Calculated properties

compound & space group & case & method & remark & result \\
\hline
AgF & Cmcm & - & r²SCAN & - & Ag–F nearest-neighbor distance 2.45 angstrom \\
BaPt2Al & Pmmn & - & r²SCAN & - & incompressibility 68 GPa \\
Zr2AlSb2 & P-4c2 & - & r2SCAN+rVV10 & - & net magnetic moment μ 0.2 Bohr magnetons per atom \\
Tl$_3$NbSe$_4$ & I$\bar{4}$3m & - & HSEsol & - & computed band gap 2.6 eV \\
Nb$_2$VMo(110) surface & Fm$\bar{3}$m & film thickness 8.9 Å & BLYP & doubtful: it includes the strain energy of another functional's geometry & E$_{surf}$ 1.9 J/m^2 \\
NaCa2SbCl8 & P2/m & - & r2SCAN+rVV10 & - & 5s orbital population per Sb atom (occupied states) 2.0; occupied Sb 5s band center relative to the valence band maximum -7.02 eV; 5p orbital population per Sb atom (occupied states) 1.9; 3p orbital population per Cl atom (occupied states) 5.6; occupied Cl 3p band center relative to the valence band maximum -2.09 eV \\
Ba$_4$Nb$_2$TeO$_{12}$ & R3m & $\mathrm{O_{i}}$, under the most favorable growth conditions for the defect & r2SCAN with HSE06 band edges & further charges may be stable & defect formation energy at the valence band maximum (q = -2) 7.56 eV \\
Ca3InAl & Cmcm & - & r²SCAN & - & Al quadrupolar coupling magnitude 1.82 MHz; maximum aluminum nuclear quadrupole resonance (NQR) frequency 0.544 MHz \\